Calculated properties

formula, space group, method, result, experimental value
hexagonal K2SiF6, P63mc, r2SCAN, formation energy relative to the convex hull 0.0 meV/atom; atomisation energy per atom 4.71 eV per atom; mass density 2.95 g cm⁻³, "K2SiF6 (hieratite, Fm-3m): density 2.719 g/cm³ (from unit cell, X-ray)"
PbMnInCl5, C2/c, r²SCAN+U+rVV10, formation energy relative to the convex hull 95 meV/atom; mass density 3.74 g cm⁻³; spin-orbit-corrected formation energy per atom -1.243 eV per atom, -